Simulation summary

formula; symmetry; functional; remark; result
LiCaGaAs₂; P3m1; DFT (PBEsol); -; "conventional cell volume 105.1 Å³; number of formula units Z 1; volume per atom 21.01 Å³"
Sr₄GeN₄; C2/c; DFT (r2SCAN); -; conventional cell volume (Z = 4) 654.8 Å³
Hf2V2CN2; Imm2; hybrid DFT (HSE06); -; conventional cell volume (Z = 2) 162.8 Å³
CdF₂·H₂O; P2₁; r²SCAN+rVV10; -; cell volume (12 atoms) 121.8 Å³
NaLuS2; R-3m; PET-MAD-S 1.6+D3(BJ) (machine-learned potential); -; "conventional cell volume (hexagonal axes) 252.6 Å³; number of formula units Z 3"
La₂Ni₄AlSi₃; P4̄m2; DFT (PBEsol); -; volume of the unit cell (10 atoms) 159.9 Å³
SnS₂; R3̄m; rVV10; -; volume of the conventional unit cell (hexagonal axes, 27 atoms) 637.8 Å³
CsFeO₄; P1̄; r²SCAN+U; -; "cell volume V (Z = 3) 348.1 Å³; volume per atom 19.34 Å³"
InBi; P4/nmm; PET-OMat-S (machine-learned potential); -; "conventional cell volume 125.7 Å³; number of atoms in the cell 4; volume per atom 31.44 Å³"
TlAgMoO₅; C2/c; DFT (r2SCAN); -; "volume of the conventional unit cell 508.2 Å³; number of atoms in the cell 32"
Sr₂₉La₂O₃₂; C2/m; DFT (r2SCAN); -; "unit cell volume 2201 Å³; number of atoms in the cell 126"
NiV₂O₆; P1̄; r²SCAN+U; -; "cell volume 293.2 Å³; number of atoms in the cell 27"
Hf2ZrSTe5; Cm; rev-vdW-DF2; -; "volume of the unit cell 521.2 Å³; number of formula units Z 2; volume per atom 28.96 Å³"
LiAlS2; Pna21; r²SCANh; -; "conventional cell volume 317.4 Å³; number of formula units Z 4"
Y₃Ru₂In; P4/mmm; DFT (r2SCAN); -; "volume of the unit cell (Z = 1) 131.6 Å³; volume per atom 21.93 Å³"
Ga₂Al₄AsSb₅; P3m1; BLYP; -; conventional cell volume (Z = 1) 367.8 Å³
Zr4Ta4Si3Ge; I4mm; DFT (PBEsol); -; "unit cell volume 429.4 Å³; number of formula units Z 2"
Rb2NaLaP2; Ibam; DFT (r2SCAN); -; "cell volume 821.8 Å³; number of formula units Z 4"
NaMnPt2O6; Cmmm; DFT (r2SCAN); -; "unit-cell volume 224.6 Å³; number of atoms in the cell 20; volume per atom 11.23 Å³"
Ti₂ZrCoRh₂; I4mm; MACE-MPA-0 (machine-learned potential); -; unit-cell volume (24 atoms) 370.8 Å³
L10 CoPt; P4/mmm; DFT (r2SCAN); -; cell volume V (2 atoms) 26.70 Å³
MnRh₅Ga₄; P4/mmm; DFT (r2SCAN); -; cell volume (Z = 1) 136.3 Å³
B1 KF; -; DFT (LDA); -; volume of the unit cell (8 atoms) 138.1 Å³
TeAsI; P2₁/m; HSE06+D3; -; cell volume (Z = 2) 198.3 Å³
anatase-type ZrO₂; -; SevenNet-0 (machine-learned potential); -; volume of the conventional unit cell (12 atoms) 179.0 Å³
Rh₃Si₂; P3̄m1; DFT (PBEsol); -; "volume of the unit cell 69.11 Å³; number of atoms in the cell 5; volume per atom 13.82 Å³"
NiCuAl₂; R3m; revTPSS; -; unit-cell volume (hexagonal axes, 12 atoms) 151.6 Å³
Co₂NiSi₆; P3̄m1; GFN1-xTB (tight binding); -; "unit cell volume (Z = 1) 126.0 Å³; volume per atom 14.00 Å³"
C6H7ClO3; P1; HSE06+D3; -; unit cell volume (Z = 1) 161.4 Å³
MnAg2; P4/nmm; optB88-vdW; not the ground state; "unit cell volume 97.81 Å³; number of formula units Z 2"
PdCo₆Au₂In₃; P3m1; MACE-MPA-0 (machine-learned potential); doubtful: it relaxed to a cell whose proportions differ from the given one's by over 8%; unit-cell volume (12 atoms) 191.5 Å³
BaSr2In4O9; R32; DFT (PBEsol); -; "cell volume (hexagonal axes) 711.0 Å³; number of atoms in the cell 48"